Calculated properties

Q: What does HSE06 hybrid DFT give for Nb15Ti [Pm-3m]?
A: The average DOS within approximately ±0.4 eV of the Fermi level is 1.204 states/eV per atom.

Task: estimate the r2SCAN meta-GGA result for Cs2SeN2 [R-3m].
Answer: mass density 3.959 g cm⁻³, average nearest-neighbour interatomic distance 2.496 angstrom, lattice constant a 5.970 angstrom, lattice parameter c 15.20 angstrom and average distance from the Se site to its 14 nearest neighbors 3.819 angstrom